Simulation summary

According to PBE-D4, zeolitic SiO2 (framework code ATS, P = 8 bar, T = 380 K) (feed: 5% Cl2 in N2, blowdown to 0.02 bar) has a delta loading of 1.07 mmol/g.